With BLYP, we obtain for In5P4Sb [Imm2] a ΔH_f of -0.26 eV atom⁻¹. Calculations on CeFeGe₃ [#107] ([001] axis strained by +2%, remaining dimensions unchanged) with r²SCAN yield an E_strain of 3.886 meV per atom and a uniaxial stress σ (positive in tension) of 3.452 GPa. With r²SCAN, we obtain for Hf₆Rh₇Ga₁₆ [#225] a rigidity modulus of 55 GPa. With r2SCAN+rVV10, we obtain for HoNiSb(110) grown on SrS(100) a W_sep of 0.856 J/m², a minimum atom–atom distance between film and substrate of 2.79 Å and an interface dipole Δ of 1.05 eV. With r²SCAN, we obtain for LaPd₂In₂ [#139] a σ_abs/V for a small spherical nanoparticle in water at λ = 400–700 nm of 26 μm²/μm³ and a σ_abs/V for a small spherical nanoparticle in water at λ = 700–1350 nm of 5.3 μm²/μm³. With r²SCAN, we obtain for Ca₁₂Ag₆Ga [#204] an ε″ (interband, 3 eV) of 4.3 and an ε″ (interband, 5 eV) of 2.5. Calculations on Na₃ScSb₂Te₆ [#12] with r2SCAN+rVV10 yield an electron effective mass along [010] of 0.39 m0, an electron mass parallel to the a-axis of 0.41 m0 and an effective electron mass along c* of 3.8 m0. Calculations on Cs3RuBr7 [P4/mbm] with r2SCAN+rVV10 yield a zz component of the Ru electric-field-gradient tensor in its principal axis system of 21.6 ×10²¹ V/m², a Ru-site field-gradient asymmetry parameter of 0.07, a magnitude of C_Q(Ru) of 240 MHz and a maximum ruthenium nuclear quadrupole resonance (NQR) frequency of 71.9 MHz. With r²SCAN, we obtain for AgZn₃ [#194] a σ_abs/V for a small spherical nanoparticle in water at λ = 400–700 nm of 9.1 μm²/μm³ and a σ_abs/V for a small spherical nanoparticle in water at λ = 700–1350 nm of 4.6 μm²/μm³. With r²SCAN, we obtain for NbPd₉Bi₂ [#123] a free-carrier plasma frequency of 3.03 eV, an rms electron group velocity at E_F of 3.21 ×10⁵ m/s, an interconnect figure of merit ρλ of 19.8 ×10⁻¹⁶ Ω m², a plasma frequency along the direction where it is lowest of 2.54 eV, a plasma frequency along the direction where it is highest of 3.24 eV and an electrical resistivity times electron mean free path (ρ·λ) for transport along the best axis of 17.2 ×10⁻¹⁶ Ω m². Calculations on MgPdPtCu [#216] with r²SCAN yield a spectral reflectance R(λ) at 450 nm of 53 %, a spectral reflectance R(λ) at 550 nm of 59 %, a spectral reflectance R(λ) at 633 nm of 63 % and a spectral reflectance R(λ) at 650 nm of 64 %. With r²SCAN, we obtain for TaMo3 [P4/nmm] a Fermi-level DOS including spin-orbit effects of 0.36 per eV per atom. With r²SCAN, we obtain for TbCoIn2 [Pmma] a V/N of 21.5 Å3/atom. Calculations on the Si_Ga defect in La₃ZnGaSe₇ [#173] (at the chemical potential limit most favorable to the defect) with r2SCAN+rVV10 with HSE06 band edges (remark: further charges may be stable) yield a defect formation energy with E_F halfway between the VBM and CBM of 0.27 eV. Calculations on CaGe₂F₆ [#15] with r²SCAN yield a B/G of 1.14, a longitudinal wave velocity of 2.03 km/s, a transverse speed of sound of 1.29 km/s, a Debye velocity of 1.42 km/s, a Θ_D of 156 K and a κ_ph,min of 0.35 W/(m·K). With r2SCAN+rVV10, we obtain for KTaWO6 [Ima2] a calculated E_g of 3.71 eV. With GGA-PBEsol, we obtain for ZrAu₄Zn₃ [#123] a density of states within about 0.2 eV of the Fermi energy of 0.491 states/eV per atom, an arithmetic mean of the Voigt and Reuss shear moduli of 26.08 GPa, a VRH Young's modulus of 73.67 GPa, an elastic modulus C11 of 187.2 GPa, an elastic modulus C12 of 91.27 GPa and an elastic modulus C13 of 138.4 GPa. Calculations on ordered Mg₃In₀.₅Ga₀.₅ [#123] with r²SCAN yield a Mg–Ga nearest-neighbor distance of 3.05 Å, a nearest-neighbour Mg–Mg distance of 3.05 Å and a Mg–In nearest-neighbor distance of 3.11 Å. With r2SCAN+U, we obtain for AgNi(SO₄)F [#2] an energy above hull (E_hull) of 19 meV per atom and a density ρ of 4.97 g/cm3. With r²SCAN, we obtain for Ca₂Pt₃Ge [#166] a σ_abs/V for a small spherical nanoparticle in water at λ = 400–700 nm of 22 μm²/μm³ and a σ_abs/V for a small spherical nanoparticle in water at λ = 700–1350 nm of 4.8 μm²/μm³. With GGA-PBEsol, we obtain for MnCl₂ [#125] an electron effective mass m* of 1.17 m0. With HSE, we obtain for Y2C3N6 [C2/m] a V/N of 12.7 Å3/atom. With r²SCAN, we obtain for ReRu₂GaSn₄ [#118] a density ρ of 10.62 g/cm3 and a crystal binding energy relative to isolated atoms of 4.49 eV atom⁻¹. With r2SCAN+U+rVV10, we obtain for CsMoTcO7 [Cmc21] a calculated minimum direct band gap of 2.93 eV. Calculations on Rb₂CeUN₄ [#10] with r2SCAN shifted to the HSE06 gap yield a refractive index extrapolated to infinite wavelength of 2.43, an electronic dielectric constant of 5.90, a real part of the complex refractive index at 589 nm of 2.59, a Δn (long-wavelength limit) of 0.474, a 589 nm birefringence of 0.576 and a direct-transition absorption onset at α = 1 × 10⁴ cm⁻¹ of 3.13 eV. Calculations on electrons in CdSnAsP [Cc] with HSE06 + SOC yield a peak relaxation-time-normalized power factor at 900 K with S at least 100 μV K⁻¹ in absolute value of 4.6 ×10¹⁰ W/(m K² s). Calculations on Ho2CuB4O10 [P21/c] (at 600 K) with r²SCAN yield a frequency below which phonons contribute 50% of κ_L in 100 nm grains of 85 cm⁻¹ and a frequency below which phonons contribute 90% of κ_L in 100 nm grains of 783 cm⁻¹. With r²SCAN, we obtain for CuZnP2O7 [P-1] (at 300 K) a median heat-carrier speed in the least thermally conductive direction of 1.6 km/s and a median τ_ph (heat carriers, lowest-κ direction) of 11 ps. Calculations on AgCd₂AlS₄ [#121] with r²SCAN yield a high-frequency dielectric constant ε_∞ (r2SCAN) of 5.33. With r2SCAN+rVV10, we obtain for C₁₆H₁₈N₂Zn [#2] a V/N of 9.4 Å3/atom. Calculations on MgPtIn [#216] with r²SCAN yield a calculated E_g of 0.00 eV. With r2SCAN+rVV10, we obtain for CsTbSiS₄ [#19] an rms displacement of Si along the a axis at 298 K of 0.100 Å, a √⟨u_b²⟩ of Si at 298 K of 0.097 Å, an rms displacement of Si along c at 298 K of 0.106 Å, an rms displacement of S along the a axis at 298 K of 0.113 Å, a √⟨u_b²⟩ of S at 298 K of 0.111 Å and an rms displacement of S along c at 298 K of 0.113 Å.